DFT results

LDA run on rhombohedral Sc6YN7 (R-3m) finished: unit cell volume (hexagonal axes, 42 atoms) = 474.6 Å³
PBEsol run on monoclinic LiMn3O6 (C2/m) finished: unit cell volume (20 atoms) = 213.5 Å³
r2SCAN run on B2 ScAg (Pm-3m) finished: unit cell volume = 39.91 Å³, number of atoms in the cell = 2, volume per atom = 19.96 Å³
PBEsol run on tetragonal Ge2Sn (I-4m2) finished: unit cell volume (Z = 4) = 319.9 Å³
r2SCAN run on tetragonal Ti4AuZn (P4/mmm) finished: unit cell volume (6 atoms) = 99.01 Å³
r2SCAN run on LaGaSe2 (P21/m) finished: unit cell volume = 200.9 Å³, number of formula units Z = 2
PBEsol run on InGa2P2Sb (Imm2) finished: unit cell volume (Z = 2) = 291.3 Å³, volume per atom = 24.27 Å³
PET-MAD-S 1.6+D3(BJ) (machine-learned potential) run on Ba2Se3 (I41md) finished: unit cell volume = 638.3 Å³, number of atoms in the cell = 20
r2SCAN run on cubic MnNi4Sb (F-43m) finished: unit cell volume = 306.5 Å³, number of formula units Z = 4
GFN1-xTB (tight binding) run on orthorhombic Nb2WMoSe8 (Pmm2) finished: unit cell volume = 221.1 Å³, number of atoms in the cell = 12
PBEsol run on monoclinic Ag2CuInS4 (C2) finished: unit cell volume (16 atoms) = 341.0 Å³
r2SCAN run on tetragonal BaPd2InGe (P4/nmm) finished: unit cell volume (10 atoms) = 226.5 Å³